Sc4AuC2S [P-6m2, no. 187] / r2SCAN meta-GGA / single-crystal elastic constant C11: 226 GPa / single-crystal elastic constant C12: 71.8 GPa / single-crystal elastic constant C13: 73.4 GPa / single-crystal elastic constant C33: 205 GPa / single-crystal elastic constant C44: 53.0 GPa
Al [P4132] / r2SCAN meta-GGA / single-crystal elastic constant C11: 102 GPa / single-crystal elastic constant C12: 70.1 GPa / single-crystal elastic constant C44: 24.3 GPa
Zr3NiCu2 [Cmmm, no. 65] / r2SCAN meta-GGA / single-crystal elastic constant C44: 38.1 GPa / single-crystal elastic constant C55: 43.7 GPa
TaMo3B2C2 [Amm2, no. 38] / r2SCAN meta-GGA / single-crystal elastic constant C11: 613 GPa / single-crystal elastic constant C12: 217 GPa / single-crystal elastic constant C13: 173 GPa / single-crystal elastic constant C22: 599 GPa / single-crystal elastic constant C23: 179 GPa / single-crystal elastic constant C33: 631 GPa
MgHfIrGa [F-43m, no. 216] / r2SCAN meta-GGA / single-crystal elastic constant C11: 168 GPa / single-crystal elastic constant C12: 132 GPa / single-crystal elastic constant C44: 79.0 GPa
Nb3MoRu [Cmcm, no. 63] / r2SCAN meta-GGA / single-crystal elastic constant C11: 350 GPa / single-crystal elastic constant C12: 141 GPa / single-crystal elastic constant C13: 198 GPa / single-crystal elastic constant C22: 386 GPa / single-crystal elastic constant C23: 138 GPa / single-crystal elastic constant C33: 351 GPa
Ti4V(PO4)6 [R-3, no. 148] / r2SCAN+U / single-crystal elastic constant C11: 243 GPa / single-crystal elastic constant C12: 104 GPa / single-crystal elastic constant C13: 70.0 GPa / single-crystal elastic constant C33: 141 GPa / single-crystal elastic constant C44: 58.5 GPa / single-crystal elastic constant C14: -4.5 GPa
La6P3Se2S [C2/m, no. 12] / r2SCAN+rVV10 / single-crystal elastic constant C11: 173 GPa / single-crystal elastic constant C12: 27.6 GPa / single-crystal elastic constant C13: 32.4 GPa / single-crystal elastic constant C22: 137 GPa / single-crystal elastic constant C23: 73.6 GPa / single-crystal elastic constant C33: 129 GPa
FeRhPtCu [F-43m, no. 216] / r2SCAN meta-GGA / single-crystal elastic constant C11: 269 GPa / single-crystal elastic constant C12: 196 GPa / single-crystal elastic constant C44: 135 GPa
Cu2HgSnTe2Se2 [C2] / r2SCAN+rVV10 / single-crystal elastic constant C44: 28.4 GPa / single-crystal elastic constant C55: 18.4 GPa / single-crystal elastic constant C66: 29.2 GPa / single-crystal elastic constant C15: -8.5 GPa / single-crystal elastic constant C25: 0.5 GPa / single-crystal elastic constant C35: 7.4 GPa
LaCo2Ni [R3m] / r2SCAN meta-GGA / single-crystal elastic constant C11: 168 GPa / single-crystal elastic constant C12: 53.0 GPa / single-crystal elastic constant C13: 49.5 GPa / single-crystal elastic constant C33: 144 GPa / single-crystal elastic constant C44: 4.1 GPa / single-crystal elastic constant C14: 12.9 GPa
Cu2V3(P5TeO20)(PO4) [P1, no. 1] / r2SCAN+U / single-crystal elastic constant C44: 47.0 GPa / single-crystal elastic constant C55: 46.9 GPa / single-crystal elastic constant C66: 60.3 GPa / single-crystal elastic constant C14: 3.1 GPa / single-crystal elastic constant C15: 24.5 GPa / single-crystal elastic constant C16: -1.9 GPa
Y4SiSe3 [I4/mmm, no. 139] / r2SCAN meta-GGA / single-crystal elastic constant C11: 199 GPa / single-crystal elastic constant C12: 23.7 GPa / single-crystal elastic constant C13: 23.2 GPa / single-crystal elastic constant C33: 173 GPa / single-crystal elastic constant C44: 35.2 GPa / single-crystal elastic constant C66: 37.8 GPa
Ta8NbMo2 [C2/m, no. 12] / r2SCAN meta-GGA / single-crystal elastic constant C44: 67.9 GPa / single-crystal elastic constant C55: 76.2 GPa / single-crystal elastic constant C66: 62.9 GPa / single-crystal elastic constant C15: -5.4 GPa / single-crystal elastic constant C25: -9.0 GPa / single-crystal elastic constant C35: 2.3 GPa
Ca2B5 [C2/c, no. 15] / r2SCAN meta-GGA / single-crystal elastic constant C46: -30.8 GPa
BiN2F3 [P21/m, no. 11] / r2SCAN+rVV10 / single-crystal elastic constant C11: 72.5 GPa / single-crystal elastic constant C12: -6.7 GPa / single-crystal elastic constant C13: 4.0 GPa / single-crystal elastic constant C22: 46.2 GPa / single-crystal elastic constant C23: 3.2 GPa / single-crystal elastic constant C33: 11.9 GPa